Calculated properties

r2SCAN meta-GGA run on Sc6TiIn5 (space group Cmmm) finished: Bader partial charge averaged over Sc sites = 1.31 e, Bader partial charge averaged over Ti sites = -0.06 e, Bader partial charge averaged over In sites = -1.57 e
PET-OMat-S (machine-learned potential) run on Ta₄IrCo (space group P4/mcc) finished: formation energy = -0.32 eV atom⁻¹
r2SCAN+U+rVV10 run on RbAgMnBr₆ (space group P312) finished: theoretical minimum direct band gap = 0.18 eV
r2SCAN meta-GGA run on ScHfZnAl (space group F4̄3m) finished: interband imaginary permittivity ε″ at 3 eV = 14, interband imaginary permittivity ε″ at 5 eV = 5.7
vdW-DF-C09 run on Sc₄La (space group I4/m) finished: cell volume per atom = 25.5 Å3/atom
r2SCAN with HSE06 band edges run on Li₂CN₂ (space group I4/mmm), Li monovacancy (V_Li) (remark: further charges may be stable) finished: full width at half maximum of the emission band at 300 K for electron capture at charge 0 = 0.64 eV
r2SCAN+rVV10 run on La₂PdS₅ (space group I4/mmm) finished: net spin moment = 0.00 μ_B/atom
r2SCAN meta-GGA run on MgIn2SnN4 (space group I-42m), (110) surface finished: surface energy γ = 1.67 J/m^2
r2SCAN meta-GGA run on ZrNi₄Al (space group F4̄3m) finished: Zr 4d projected DOS at the Fermi level (states/eV per Zr atom) = 0.45, Ni 3d projected DOS at the Fermi level (states/eV per Ni atom) = 0.76, Al 3p projected DOS at the Fermi level (states/eV per Al atom) = 0.57
r2SCAN+rVV10 run on Ni₂Si(001)/rhombohedral GeTe(112̄0) (remark: this method failed a lab check: work of separation) finished: work of separation W_sep = 1.70 J/m^2
HSE06 with spin–orbit coupling run on MgZnSi₂As₄ (space group I4̄), holes in the valence band finished: Seebeck coefficient at 600 K and a carrier concentration of 1e+18 cm⁻³ = 562 μV K⁻¹, Seebeck coefficient at 600 K and a carrier concentration of 1e+19 cm⁻³ = 369 μV K⁻¹, Seebeck coefficient at 600 K and a carrier concentration of 1e+20 cm⁻³ = 207 μV K⁻¹, Seebeck coefficient at 600 K and a carrier concentration of 1e+21 cm⁻³ = 93 μV K⁻¹
HSE06 hybrid DFT run on Tl₂PbIn₂Cl₆ (space group C2/m) finished: theoretical VBM–CBM gap = 2.65 eV
r2SCAN meta-GGA run on Mn₂Fe (space group Cmcm) finished: plasma frequency ω_p = 3.30 eV, root mean square (RMS) electron velocity on the Fermi surface = 2.95 ×10⁵ m/s, bulk resistivity × electron mean free path = 14.8 ×10⁻¹⁶ Ω m², min. plasma freq. = 2.98 eV, plasma frequency along the direction where it is highest = 3.53 eV, product of bulk resistivity and mean free path (ρ_0λ) along the optimal axis = 12.8 ×10⁻¹⁶ Ω m²
r2SCAN meta-GGA run on K₂CuAuBr₆ (space group I4/mmm) finished: mass per unit volume = 4.420 g/cc, mean nearest-neighbour distance = 2.696 Å, unit-cell parameter a = 7.458 Å, lattice parameter c = 11.05 Å, average first-shell bond length around the Br site = 2.573 Å
r2SCAN with HSE06 band edges run on Sr4Nb2O9 (space group P63/m), La on Sr's site, site 2b at 0 0 0, in the growth that favours it most (remark: further charges may be stable) finished: formation energy (charge +1, Fermi level at VBM) = -3.93 eV, formation energy (charge 0, Fermi level at VBM) = 0.38 eV
PBE0 run on monoclinic ZrO₂ (space group P2₁/c), Ge atom occupying a Zr lattice site next to an O monovacancy (Ge_Zr–V_O) finished: E(0/+2) - E_VBM = 3.44 eV, E(-1/0) - E_VBM = 4.56 eV, E(-2/-1) - E_VBM = 4.97 eV